Calculated properties

r2SCAN, of the electrons alone, at long wavelengths predicts that KNa11Al4F24 [R3, No. 146] has a birefringence of 0.000 and a refractive index of 1.354. revTPSS predicts that MgTcC2 [R-3m, No. 166] has a net magnetic moment of 0.00 μB per atom. r2SCAN+U predicts that MgZn2V3O8 [C2/m] has a log moment slope with log volume of 0.16 and a hydrostatic bulk modulus of 178 GPa. r2SCAN gives LaIrPtAl2 [P4/nmm, No. 129] an interband ε2 (3 eV) of 10 and an interband ε2 (5 eV) of 7.1. r2SCAN gives berlinite (aluminum phosphate) [P3121, No. 152] an energy above hull of 0.0 meV/atom, a cohesive energy of 5.92 eV/atom and a density of 2.61 g/cm³. In experiments on it, the density is 2.57 g/cm³ (printed as specific gravity). PBEsol predicts that a TaW3Si8(001) slab [C2/m, No. 12] (film thickness 7.9 Å) has a calculated band gap of 0.00 eV. HSE06 gives alpha-carbon monoxide [P213, No. 198] a calculated smallest direct gap of 7.891 eV. HSE06 + SOC gives free holes in Y6SeO12 [R-3, No. 148] a Seebeck coefficient at 900 K (doping 1e+18 per cm³) of 852 μV/K, a Seebeck coefficient at 900 K (doping 1e+19 per cm³) of 654 μV/K, a Seebeck coefficient at 900 K (doping 1e+20 per cm³) of 456 μV/K and a Seebeck coefficient at 900 K (doping 1e+21 per cm³) of 257 μV/K. r2SCAN predicts that LiZnP [F-43m] has a bulk modulus of 72 GPa. r2SCAN predicts that LaCuON [P4/nmm, No. 129] has a field gradient Vzz (N) of -1.39 ×10²¹ V/m², a field gradient's asymmetry (N) of 0.00, a quadrupole coupling size (N) of 0.688 MHz and a highest NQR line (N) of 0.516 MHz. r2SCAN gives LaZr2F11 [Ibam, No. 72] a field gradient Vzz (La) of 8.19 ×10²¹ V/m², a field gradient's asymmetry (La) of 0.37, a quadrupole coupling size (La) of 40.8 MHz, a highest NQR line (La) of 8.63 MHz, a field gradient Vzz (Zr) of -6.41 ×10²¹ V/m² and a field gradient's asymmetry (Zr) of 0.36. r2SCAN gives YMn4Si2 [Cmmm, No. 65] a volume of 15.6 Å³ per atom. OFR2 predicts that CrCo3 [P-6m2] has a net magnetic moment of 0.70 μB per atom. r2SCAN gives Al2Sn(BO3)2F2 [I41/amd, No. 141] (at 300 kelvin) a frequency below which heat is carried in 100 nm grains (50%) of 76 cm-1 and a frequency below which heat is carried in 100 nm grains (90%) of 286 cm-1. r2SCAN+rVV10 predicts that C10H11ClO2 [P-1] has a mean Bader basin volume (C) of 9.3 Å³, a mean Bader basin volume (H) of 6.0 Å³, a mean Bader basin volume (O) of 15.2 Å³ and a mean Bader basin volume (Cl) of 30.6 Å³. PBEsol+DMFT predicts that W2MoCrN4 [P-6m2, No. 187] has a largest lasting moment of a d shell in the paramagnet of 0.787 μB and a largest instantaneous moment of a d shell of 2.062 μB. r2SCAN+U predicts that Ag2NiInF8 [P2/m, No. 10] (remark: may be too low, without LO-TO splitting) has a highest phonon frequency of 484 cm-1. r2SCAN+U predicts that AgPuO3 [Pnma, No. 62] has a sizes of spin moments (with spin-orbit coupling, Pu) of 2.60 μB and a net spin moment (with spin-orbit coupling) of 2.85 μB per formula unit. r2SCAN+U predicts that brownmillerite Sr2Mn2O5 [Ima2, No. 46] has a mean electron effective mass of 1.60 electron masses. r2SCAN gives CaAsP [C2, No. 5] an elastic constant (C11) of 128 GPa, an elastic constant (C12) of 32.1 GPa, an elastic constant (C13) of 25.7 GPa, an elastic constant (C22) of 84.9 GPa, an elastic constant (C23) of 18.4 GPa and an elastic constant (C33) of 68.3 GPa. PBEsol predicts that Mn2CoPb3 [Cmmm, No. 65] (remark: doubtful) has a largest spin moment on one atom of 2.716 μB. r2SCAN gives InTaS2 [P-6m2] a mean interband ε2 from 800 to 2500 nm of 26. r2SCAN+rVV10 predicts that Rb2Na2CeS4 [C2/m, No. 12] has an energy above hull of 61 meV/atom, a cohesive energy of 3.87 eV/atom and a density of 3.29 g/cm³. HSE06 predicts that Cr3Zn3O8 [R-3m, No. 166] (with the lattice vectors of Mo3Zn3O8) has a calculated band gap of 0.00 eV.